Computed values

InTaO3 (C2/m), holes by r²SCAN + spin-orbit coupling -> Seebeck coefficient S at T = 900 K and doping concentration 1e+18 cm⁻³ 767 μV K⁻¹, Seebeck coefficient S at T = 900 K and doping concentration 1e+19 cm⁻³ 568 μV K⁻¹, Seebeck coefficient S at T = 900 K and doping concentration 1e+20 cm⁻³ 370 μV K⁻¹, Seebeck coefficient S at T = 900 K and doping concentration 1e+21 cm⁻³ 166 μV K⁻¹
rhombohedral magnesium tin telluride MgSnTe2 (R-3m, No. 166), positive charge carriers (holes) by HSE06 + spin-orbit coupling -> Seebeck coefficient S at T = 900 K and doping concentration 1e+18 cm⁻³ -109 μV K⁻¹, Seebeck coefficient S at T = 900 K and doping concentration 1e+19 cm⁻³ -88 μV K⁻¹, Seebeck coefficient S at T = 900 K and doping concentration 1e+20 cm⁻³ 72 μV K⁻¹